[GGA-PBEsol] CaCuN (P63/mmc): lowest optical phonon frequency at Γ (imaginary shown as negative) = 108.8 1/cm
[DFT-LDA] fluorite-type CoSi2: lowest optical phonon frequency at Γ (imaginary shown as negative) = 344.5 1/cm